{"formula": "TaWTi6C8 (tantalum tungsten titanium carbide)", "sg": "P2/m", "xc": "MACE-MPA-0 (machine-learned potential)", "volume of the conventional unit cell [Å³]": 164.7, "number of formula units Z": 1}
{"formula": "KNaCa2(CO3)2F2", "sg": "P-3m1", "xc": "r2SCAN meta-GGA", "unit cell volume [Å³]": 185.5, "number of atoms in the cell": 14}
{"formula": "ZnIn2SnSb4 (zinc indium tin antimonide)", "sg": "P4/mmm", "xc": "r²SCAN+rVV10", "unit cell volume (8 atoms) [Å³]": 213.4, "volume per atom [Å³]": 26.67}
{"formula": "Cd2Cu3S3Se2", "sg": "R3m", "xc": "DFT (PBEsol)", "volume of the unit cell (hexagonal axes) [Å³]": 630.8, "number of formula units Z": 3}
{"formula": "LaOH", "sg": "R-3m", "xc": "AM05", "volume of the conventional unit cell (hexagonal axes) [Å³]": 276.0, "number of formula units Z": 6}
{"formula": "Ac3Cu3Sb4", "sg": "I-43d", "xc": "r²SCAN+rVV10", "conventional cell volume (40 atoms) [Å³]": 1030}
{"formula": "Bi3SbSe3", "sg": "P21/m", "xc": "r2SCAN meta-GGA", "conventional cell volume (Z = 2) [Å³]": 468.0}
{"formula": "HfTaTi2O8 (hafnium tantalum titanium oxide)", "sg": "C2/m", "xc": "SevenNet-0 (machine-learned potential)", "unit cell volume (24 atoms) [Å³]": 278.6}
{"formula": "In3Se2S2", "sg": "C2/m", "xc": "r2SCAN meta-GGA", "cell volume V [Å³]": 336.0, "number of atoms in the cell": 14, "volume per atom [Å³]": 24.00}
{"formula": "Pd-Au-In compound Pd2Au3In3", "sg": "P-62m", "xc": "r2SCAN meta-GGA", "cell volume [Å³]": 147.8, "number of formula units Z": 1, "volume per atom [Å³]": 18.48}
{"formula": "Rh-Cu-Al compound Rh4CuAl5", "sg": "P-6m2", "xc": "r2SCAN meta-GGA", "unit cell volume [Å³]": 138.9, "number of formula units Z": 1}
{"formula": "Re-W-Cr compound ReWCr10", "sg": "P-1", "xc": "r2SCAN meta-GGA", "unit cell volume [Å³]": 144.9, "number of atoms in the cell": 12}